First-principles data

Formula; Symmetry; Functional; Result
Cr3IrO8; Cmmm, #65; DFT-r2SCAN; "unit cell volume (24 atoms) 234.7 Å³; volume per atom 9.780 Å³"
TlAsP2Se6; P21, #4; MACE-MPA-0 (machine-learned potential); "unit cell volume 609.8 Å³; number of atoms in the cell 20"
Zr3TaC2N2; R-3m; PET-OMAD-S (machine-learned potential); cell volume (hexagonal axes, 24 atoms) 282.7 Å³
Li4UO5; I4/m, #87; DFT-r2SCAN; unit cell volume (Z = 2) 198.8 Å³
RuPtGeSi; P21, #4; DFT-PBE; cell volume (Z = 2) 115.0 Å³
La6GaAl2; Immm, #71; DFT-r2SCAN; "cell volume V 1154 Å³; number of atoms in the cell 36"
Cd5SeTe4; R3m, #160; PET-OMat-S (machine-learned potential); "unit cell volume (hexagonal axes) 1051 Å³; number of atoms in the cell 30"
Ta6CN2; P312; DFT-PBEsol; unit cell volume (Z = 1) 119.0 Å³